First-principles data

crystal	symmetry	theory	real permittivity ε′ at 633 nm	imaginary dielectric function ε2(633 nm)
LaPd4In6	P-6m2	DFT-r2SCAN	-10	16
Y3Ru2Ga4	C2/m	DFT-r2SCAN	-0.58	18
La2ScRh4Si3	P-4m2	DFT-r2SCAN	6.5	16
Mg₃AgAl₃Ge₂	P6̄2m	DFT-r2SCAN	3.1	39
ScMgZn₁₇	R3m	DFT-r2SCAN	-4.0	37
VW₃B₄	Pmm2	DFT-r2SCAN	-3.0	20
Sc₂Pt₃In	P3̄m1	DFT-r2SCAN	-7.6	6.4
Ca₃Mg₇In₄	C2/m	DFT-r2SCAN	-9.5	20
YPdBC	P4/nmm	DFT-r2SCAN	7.7	14
Nb₂RhSi₂	C2/m	DFT-r2SCAN	5.6	26
Sr₃Au₄Sb₂	C2/m	r²SCAN+rVV10	12	18
VAu7	Fm-3m	DFT-r2SCAN	-17	11
HfZr₃Ru₄	R3̄m	DFT-r2SCAN	5.1	24
Ca₅Mg₆	C2/m	DFT-r2SCAN	-13	8.0
VZn3	P4/mmm	DFT-r2SCAN	5.7	22
ScNbCoRu	F4̄3m	DFT-r2SCAN	12	24
Hf6PtBi	Pm-3	DFT-r2SCAN	-13	30
Pt2B	Fddd	DFT-r2SCAN	-6.7	20
TaCuSi	Pnma	DFT-r2SCAN	5.4	16
ScIr5Ga4	P4/mmm	DFT-r2SCAN	3.2	13
Cu₂TiAl	P6₃/mmc	DFT-r2SCAN	3.8	21
ScTeS	Cmcm	r²SCAN+rVV10	6.3	7.2
Mg2Ag3Zn2	C2/m	DFT-r2SCAN	-11	17
Ba₄O₃F	Pm3̄m	DFT-r2SCAN	0.06	0.33
PdCuSn₂	P2₁/m	DFT-r2SCAN	-15	19
Y₂ScIr₄Ga₃	P4̄m2	DFT-r2SCAN	3.9	19
BiInSbO₆	P4₂nm	DFT-r2SCAN	5.2	0.69
CaMgInSn	Pmmm	DFT-r2SCAN	-17	17
Hf3Zr2Ge3	P63/mcm	DFT-r2SCAN	9.4	23
ScMg3Pd2	Fd-3m	DFT-r2SCAN	-7.2	20
PtAgAu	C2/m	DFT-r2SCAN	-6.6	20
CaCu₈In₃	R3m	DFT-r2SCAN	-11	25